We ran r2SCAN on AlB3O3N(BO3) (P-6) and found that its cell volume is 121.9 Å³, its number of formula units Z is 1 and its volume per atom is 10.16 Å³.

When NiMoTiHf (#99) is calculated with PET-OMat-S (machine-learned potential), the volume of the conventional unit cell (4 atoms) is 63.88 Å³.

We ran HSE06 on ZnCuPb2O4 (#123) and found that its unit-cell volume is 127.8 Å³, its number of atoms in the cell is 8 and its volume per atom is 15.98 Å³.

We ran r2SCAN on WRuCN (#38) and found that its unit cell volume (Z = 4) is 166.9 Å³.

When hexagonal diamond tin (#194) is calculated with PET-OMat-S (machine-learned potential), the unit cell volume (4 atoms) is 147.1 Å³ and the volume per atom is 36.79 Å³.

We ran rev-vdW-DF2 on B6N5Sb (#8) and found that its unit cell volume is 297.3 Å³ and its number of formula units Z is 2.

When Bi3PbMg2K3 (#13) is calculated with r²SCAN+rVV10, the unit cell volume is 635.8 Å³ and the number of atoms in the cell is 18.

We ran PET-OMat-S+D3(BJ) (machine-learned potential) on BeS (P-3m1) and found that its volume of the conventional unit cell (Z = 2) is 60.37 Å³.

We ran vdW-DF3-opt2 on WNb2Te3S6 (#26) and found that its unit cell volume is 540.2 Å³ and its number of formula units Z is 2.

We ran r2SCAN on FeZrHf2 (#63) and found that its volume of the conventional unit cell is 314.7 Å³ and its number of formula units Z is 4.

When MoLaN2 (#123) is calculated with PBEsol (remark: doubtful: it relaxed to a cell whose proportions differ from the given one's by over 8%), the unit-cell volume (Z = 1) is 55.84 Å³ and the volume per atom is 13.96 Å³.

When W3Ti (#166) is calculated with PBE, the volume of the conventional unit cell (hexagonal axes) is 193.8 Å³ and the number of atoms in the cell is 12.